First-principles data

formula, space group, case, theory, remark, result
YNi2In3, "Cmcm, no. 63", -, r2SCAN, -, mean net atomic charge of Y from Bader analysis 1.54 e; mean net atomic charge of Ni from Bader analysis -0.67 e; mean net atomic charge of In from Bader analysis -0.07 e
ScRh5In4, "P4/mmm, no. 123", -, r2SCAN, -, formation energy -0.6 eV atom⁻¹
HfNb5Pd2, "Immm, no. 71", -, PBEsol, -, polycrystalline shear wave velocity 2.220 km s⁻¹; Debye temperature from elastic wave velocities 289.3 K
(100) ordered Mg0.5Zn0.5Te surface, "Pna21, no. 33", film 11.4 angstroms in thickness, HSE06, -, surface electron affinity 3.1 eV
Y4InAsTe2, "P2/m, no. 10", -, r2SCAN+rVV10, -, ⟨V_Bader⟩(Y) 17.0 Å3; ⟨V_Bader⟩(In) 39.8 Å3; ⟨V_Bader⟩(As) 35.5 Å3; ⟨V_Bader⟩(Te) 40.9 Å3
(101) LaAg2InF8 surface, "P2/m, no. 10", F termination above F and 2 F, r2SCAN, -, filled surface-state position with respect to the VB maximum 0.43 eV; half the trace of the surface stress tensor (tensile positive) 1.7 N/m
Cd2PbS2Te, "Imm2, no. 44", -, r2SCAN, -, formation energy -0.6 eV atom⁻¹
AlNb3(PO4)6, R3, electrons, r2SCAN+SOC, "The electrons are so heavy that they may hop rather than move in bands, which the calculation assumes", peak thermoelectric power factor per relaxation time at 300 K 4.5 ×10¹⁰ W/(m K² s); peak thermoelectric power factor per relaxation time at 600 K 4.7 ×10¹⁰ W/(m K² s); peak thermoelectric power factor per relaxation time at 900 K 4.7 ×10¹⁰ W/(m K² s)